First-principles data

When the Ge_Si–Ga_Si pair in 4H-SiC is calculated with HSE06 (remark: Ga_Si–Ge_Si(+1) may not be converged; at or just beyond a band edge in HSE06), the (+1/0) level relative to the valence band maximum is -0.06 eV and the (+1/0) level's depth below the conduction band minimum is 3.20 eV. We ran r2SCAN on F on O's site next to S on O's site in monoclinic HfO2 (space group P21/c) (remark: a level of F_O–S_O may be missing) and found that its (+3/+1) level relative to the valence band maximum is 1.03 eV and its (+1/-1) level relative to the valence band maximum is 4.54 eV. When a Se_N center in non-crystalline N-Si (42.9 at.% Si, balance N) (mean of the individual site values) is calculated with r2SCAN (remark: the same calculation in HSE06 failed its lab check in oxides; a learned potential made the glass), the (+2/+1) level relative to the valence band maximum is -0.31 eV, the (+1/0) level relative to the valence band maximum is 1.68 eV, the (0/-1) level relative to the valence band maximum is 1.85 eV and the (+1/-1) level relative to the valence band maximum is 1.76 eV. When a v_O center in Cs3LiTi7O16 (space group P1, No. 1) (on the 1a site, fractional coordinates 0.15, 0.44, 0.23) is calculated with DD-RSH-CAM (remark: further charges may be stable), the (+2/+1) level relative to the valence band maximum is 4.20 eV and the (+2/+1) level's depth below the conduction band minimum is 2.07 eV. When a Li_Nb center in Li3NbO4 (space group P2/c, No. 13) is calculated with r2SCAN with HSE06 band edges, the (+3/+2) level relative to the valence band maximum is 0.28 eV, the (+3/+2) level's depth below the conduction band minimum is 5.20 eV, the (+2/+1) level relative to the valence band maximum is 0.95 eV, the (+2/+1) level's depth below the conduction band minimum is 4.53 eV, the (+1/0) level relative to the valence band maximum is 1.15 eV and the (+1/0) level's depth below the conduction band minimum is 4.33 eV. When La on Sr's site in Sr3GeO (space group Pnma) (site 4c at 0.01 0.25 0.06) is calculated with r2SCAN+rVV10 with HSE06 band edges, the (+1/0) level relative to the valence band maximum is 0.73 eV and the (+1/0) level's depth below the conduction band minimum is 0.01 eV. We ran HSE06 on a Fe_Ga center in luzonite-type InGa3N4 and found that its (+1/0) level relative to the valence band maximum is 0.06 eV and its (+1/0) level's depth below the conduction band minimum is 2.08 eV. We ran r2SCAN with HSE06 band edges on a N_O center in double perovskite Sr2NdTaO6 (Wyckoff 4e, x = 0.37, y = 0.27, z = 0.56) (remark: 4f levels left out) and found that its (+3/+2) level relative to the valence band maximum is 1.14 eV, its (+3/+2) level's depth below the conduction band minimum is 4.13 eV, its (0/-1) level relative to the valence band maximum is 2.15 eV and its (0/-1) level's depth below the conduction band minimum is 3.12 eV. When a v_O center in Ge3O4 (space group P42/mbc, No. 135) (8g site at (0.33, 0.83, 0.25)) is calculated with r2SCAN with HSE06 band edges (remark: further charges may be stable), the (-1/-2) level relative to the valence band maximum is 2.27 eV and the (-1/-2) level's depth below the conduction band minimum is 0.91 eV. When a v_Zn center in Mg2CdZnS4 (space group I-42m, No. 121) is calculated with HSE06 (remark: further charges may be stable), the (+2/0) level relative to the valence band maximum is 0.89 eV, the (+2/0) level's depth below the conduction band minimum is 2.57 eV, the (0/-2) level relative to the valence band maximum is 1.57 eV and the (0/-2) level's depth below the conduction band minimum is 1.89 eV. We ran r2SCAN with HSE06 band edges on a N_Ga center in Ga27As26N (space group P1, No. 1) (on the 1a site, fractional coordinates 0.26, 0.52, 0.93) (remark: further charges may be stable) and found that its (+1/0) level relative to the valence band maximum is 0.21 eV, its (+1/0) level's depth below the conduction band minimum is 0.86 eV, its (0/-1) level relative to the valence band maximum is 0.96 eV, its (0/-1) level's depth below the conduction band minimum is 0.11 eV, its (-1/-2) level relative to the valence band maximum is 0.97 eV and its (-1/-2) level's depth below the conduction band minimum is 0.10 eV. We ran r2SCAN with HSE06 band edges on a Zn_As center in LaZn3As3 (space group Pnma, No. 62) (4c lattice site at (0.14, 0.25, 0.57) in reduced coordinates) and found that its (+1/0) level relative to the valence band maximum is 0.35 eV and its (+1/0) level's depth below the conduction band minimum is 0.09 eV. When the Li_Al–C_N pair in wurtzite AlN is calculated with HSE06 (remark: C_N–Li_Al can rearrange into a lower defect), the (-1/-2) level relative to the valence band maximum is 2.28 eV, the (-1/-2) level's depth below the conduction band minimum is 3.32 eV, the (-2/-3) level relative to the valence band maximum is 4.02 eV and the (-2/-3) level's depth below the conduction band minimum is 1.57 eV. When the v_Y–Zr_Y pair in cubic Y2O3 is calculated with r2SCAN (remark: the host may rearrange around Zr_Y–v_Y(+2); the host may rearrange around Zr_Y–v_Y(+1)), the (+2/+1) level relative to the valence band maximum is 0.01 eV. When a H_i center in Y3AlO6 (space group Cmc21, No. 36) is calculated with HSE06, the (+1/-1) level relative to the valence band maximum is 3.56 eV and the (+1/-1) level's depth below the conduction band minimum is 2.52 eV. We ran r2SCAN+rVV10 with HSE06 band edges on a v_Al center in Ba2YAlSe5 (space group P-1, No. 2) (remark: further charges may be stable) and found that its (+1/-1) level relative to the valence band maximum is 0.94 eV, its (+1/-1) level's depth below the conduction band minimum is 1.59 eV, its (-1/-2) level relative to the valence band maximum is 1.50 eV, its (-1/-2) level's depth below the conduction band minimum is 1.03 eV, its (-2/-3) level relative to the valence band maximum is 1.88 eV and its (-2/-3) level's depth below the conduction band minimum is 0.65 eV. When Si on In's site next to Si on In's site in bixbyite In2O3 (space group Ia-3) is calculated with r2SCAN, the (+3/+2) level relative to the valence band maximum is -0.30 eV. We ran r2SCAN+rVV10 with HSE06 band edges on a F_O center in Sn3O4 (space group P21/c, No. 14) (Wyckoff 4e, x = 0.23, y = 0.68, z = 0.5) and found that its (+1/-1) level relative to the valence band maximum is 1.98 eV and its (+1/-1) level's depth below the conduction band minimum is 0.51 eV. We ran DD-RSH-CAM on a Ba_Zn center in Ba2ZnN2 (space group I4/mmm, No. 139) and found that its (+2/+1) level relative to the valence band maximum is 0.06 eV, its (+2/+1) level's depth below the conduction band minimum is 1.60 eV, its (+1/0) level relative to the valence band maximum is 0.82 eV and its (+1/0) level's depth below the conduction band minimum is 0.85 eV. We ran HSE06 on a C_Sb center in Ca6Sb2AsP (space group P21/c, No. 14) and found that its (+3/+2) level relative to the valence band maximum is 0.19 eV, its (+3/+2) level's depth below the conduction band minimum is 1.51 eV, its (0/-1) level relative to the valence band maximum is 1.01 eV and its (0/-1) level's depth below the conduction band minimum is 0.68 eV. When a v_S center in Ga2TeS2 (space group I41md, No. 109) is calculated with HSE06, the (+2/0) level relative to the valence band maximum is 0.56 eV, the (+2/0) level's depth below the conduction band minimum is 2.46 eV, the (0/-1) level relative to the valence band maximum is 2.11 eV, the (0/-1) level's depth below the conduction band minimum is 0.90 eV, the (-1/-2) level relative to the valence band maximum is 2.19 eV and the (-1/-2) level's depth below the conduction band minimum is 0.82 eV. When a v_S center in Mg6SeS5 (space group C2/m, No. 12) (4g site at (0, 0.33, 0)) is calculated with HSE06 (remark: further charges may be stable), the (+2/+1) level relative to the valence band maximum is 2.25 eV, the (+2/+1) level's depth below the conduction band minimum is 1.29 eV, the (+1/0) level relative to the valence band maximum is 2.51 eV and the (+1/0) level's depth below the conduction band minimum is 1.03 eV. We ran r2SCAN with HSE06 band edges on a v_Ag center in Ag2BeSiS4 (space group I-4, No. 82) (2c lattice site at (0, 0.5, 0.25) in reduced coordinates) and found that its (0/-1) level relative to the valence band maximum is 0.19 eV and its (0/-1) level's depth below the conduction band minimum is 3.19 eV. When S on O's site in amorphous WO3 (mean over sites) is calculated with HSE06 (remark: this method failed its lab check; a learned potential made the glass; the carrier often lies away from the defect), the (0/-1) level relative to the valence band maximum is 3.40 eV and the (0/-1) level's depth below the conduction band minimum is 0.36 eV. We ran r2SCAN with HSE06 band edges on Mn on Sn's site in Ag2ZnSnS4 (space group I-4) (remark: further charges may be stable) and found that its (+1/0) level relative to the valence band maximum is 0.37 eV, its (+1/0) level's depth below the conduction band minimum is 1.26 eV, its (0/-1) level relative to the valence band maximum is 0.93 eV, its (0/-1) level's depth below the conduction band minimum is 0.70 eV, its (-1/-2) level relative to the valence band maximum is 1.42 eV and its (-1/-2) level's depth below the conduction band minimum is 0.21 eV. We ran HSE06 on a H_i center in cubic diamond (C) and found that its (+1/0) level relative to the valence band maximum is 1.54 eV, its (+1/0) level's depth below the conduction band minimum is 3.77 eV, its (0/-1) level relative to the valence band maximum is 3.93 eV and its (0/-1) level's depth below the conduction band minimum is 1.38 eV. We ran r2SCAN+rVV10 with HSE06 band edges on a v_Te center in Ge3Te2Se (space group P-3m1, No. 164) (remark: further charges may be stable) and found that its (+2/0) level relative to the valence band maximum is 0.09 eV and its (+2/0) level's depth below the conduction band minimum is 0.34 eV. When a Te_Cu center in Cu10Te4S13 (space group Cm, No. 8) (on the 2a site, fractional coordinates 0, 0, 0) is calculated with r2SCAN with HSE06 band edges, the (+1/0) level relative to the valence band maximum is 0.47 eV, the (+1/0) level's depth below the conduction band minimum is 0.78 eV, the (0/-1) level relative to the valence band maximum is 1.02 eV and the (0/-1) level's depth below the conduction band minimum is 0.23 eV. We ran HSE06 on a H_i center in ordered inverse spinel Zn2SnO4 (space group P4122, No. 91) and found that its (+1/0) level relative to the valence band maximum is 3.29 eV and its (+1/0) level's depth below the conduction band minimum is 0.03 eV. When Sn on As's site in Ba3As14 (space group P21/c) (site 4e at 0.34 0.72 0.72) is calculated with DD-RSH-CAM (remark: further charges may be stable), the (0/-1) level relative to the valence band maximum is 0.44 eV and the (0/-1) level's depth below the conduction band minimum is 1.38 eV. We ran r2SCAN with HSE06 band edges on a N_Se center in wurtz-kesterite Li2ZnSnSe4 (on the 2a site, fractional coordinates 0.12, 0.18, 0.5) (remark: further charges may be stable) and found that its (0/-1) level relative to the valence band maximum is 0.88 eV and its (0/-1) level's depth below the conduction band minimum is 1.69 eV. When a Cl_O center in SrY2O4 (space group Cmcm, No. 63) (4c lattice site at (0, 0.45, 0.25) in reduced coordinates) is calculated with r2SCAN with HSE06 band edges, the (+1/0) level relative to the valence band maximum is 4.67 eV and the (+1/0) level's depth below the conduction band minimum is 0.03 eV.